Simulation summary

We ran OFR2 on CaPd2SiAs (Fmm2) and found that its volume is 17.7 A^3/atom.